compound & space group & method & remark & result \\
\hline
ordered Ga$_{0.75}$Al$_{0.25}$N & Cm & r2SCAN & - & conventional cell volume (32 atoms) 357.5 Å³ \\
B2 ScMg & - & BEEF-vdW & - & conventional cell volume 46.52 Å³; number of formula units Z 1; volume per atom 23.26 Å³ \\
W$_3$B$_4$ & P$\bar{4}$m2 & r2SCAN & - & conventional cell volume (Z = 1) 67.69 Å³ \\
Ge$_3$Si & P3m1 & PBE & - & conventional cell volume 184.6 Å³; number of formula units Z 2 \\
RhNiMg$_4$ & P2/m & OFR2 & - & conventional cell volume (Z = 1) 98.38 Å³ \\
Mg$_2$Sn$_2$SSe$_3$ & P3m1 & PET-OMAD-S (machine-learned potential) & - & conventional cell volume (8 atoms) 236.6 Å³ \\
4H-Ge & - & PET-OMat-S (machine-learned potential) & - & conventional cell volume (8 atoms) 191.8 Å³ \\
PdCuSe$_2$ & Pmna & r²SCAN+rVV10 & - & conventional cell volume 168.2 Å³; number of formula units Z 2; volume per atom 21.02 Å³ \\
spinel In$_2$MgS$_4$ & - & PBE & - & conventional cell volume (Z = 8) 1286 Å³ \\
CrFeTeO$_6$ & P4$_2$nm & r2SCAN & - & conventional cell volume 189.9 Å³; number of formula units Z 2; volume per atom 10.55 Å³ \\
V$_5$Ti & Cmmm & WC & - & conventional cell volume 164.1 Å³; number of formula units Z 2; volume per atom 13.68 Å³ \\
CoGeO$_2$ & Cm & rev-vdW-DF2 & not the ground state & conventional cell volume (16 atoms) 175.2 Å³ \\
ThK$_2$Cs$_3$P$_3$ & C2/m & r²SCAN+rVV10 & - & conventional cell volume (Z = 4) 1455 Å³ \\
Ag2H6SeSO10 & P1, No. 1 & PBEsol & - & conventional cell volume 230.2 Å³; number of atoms in the cell 20; volume per atom 11.51 Å³ \\
OsTa$_2$ & P$\bar{3}$m1 & OFR2 & - & conventional cell volume (3 atoms) 48.91 Å³; volume per atom 16.30 Å³ \\
K$_2$SiAsP & Ima2 & PBEsol+D3(BJ) & - & conventional cell volume (20 atoms) 523.9 Å³ \\
Hg2SeS & Cmmm & PBEsol+D3 & - & conventional cell volume 445.3 Å³; number of formula units Z 4 \\
Cu3Ge2Nb2O12 & P1 & r²SCAN+U & - & conventional cell volume (19 atoms) 211.3 Å³ \\
In$_3$ScO$_6$ & R3 & WC & - & conventional cell volume (hexagonal axes, 30 atoms) 372.8 Å³ \\
GaNaSeTe & R3m & LDA & - & conventional cell volume (hexagonal axes, 12 atoms) 321.2 Å³ \\
ZnBeSe$_4$C$_4$N$_4$ & P2$_1$ & r2SCAN & - & conventional cell volume 648.8 Å³; number of atoms in the cell 28 \\
CrTiHf$_2$N$_4$ & I$\bar{4}$m2 & r2SCAN & - & conventional cell volume (16 atoms) 170.0 Å³ \\
SnZrHf$_2$Si$_4$O$_{16}$ & P$\bar{4}$m2 & PBEsol & - & conventional cell volume 258.4 Å³; number of atoms in the cell 24 \\
BaV$_2$O$_6$·H$_2$O & P2$_1$2$_1$2$_1$ & rev-vdW-DF2 & - & conventional cell volume (48 atoms) 651.4 Å³ \\
UPa$_3$K$_4$Se$_8$ & R$\bar{3}$m & r²SCAN+rVV10 & - & conventional cell volume (hexagonal axes) 1397 Å³; number of atoms in the cell 48 \\
SrIr2O6 & P-31m & r2SCAN & - & conventional cell volume 126.5 Å³; number of atoms in the cell 9 \\
Hf4AlPb & I422 & TM & - & conventional cell volume 253.5 Å³; number of atoms in the cell 12 \\
Ga$_5$Co$_{10}$Mn$_4$Ti & R$\bar{3}$m & r2SCAN & - & conventional cell volume (hexagonal axes) 700.2 Å³; number of formula units Z 3 \\
orthorhombic NiGe & - & PBEsol & - & conventional cell volume 104.9 Å³; number of atoms in the cell 8 \\
CsSe$_4$S$_5$ & P$\bar{1}$ & r²SCAN+rVV10 & - & conventional cell volume (20 atoms) 614.6 Å³ \\
FeCo$_2$Si & Fm$\bar{3}$m & BEEF-vdW & - & conventional cell volume 178.8 Å³; number of atoms in the cell 16 \\
ordered W$_{0.5}$Mo$_{0.5}$S$_2$ & P$\bar{6}$m2 & PBE+D3(BJ) & - & conventional cell volume (6 atoms) 104.0 Å³ \\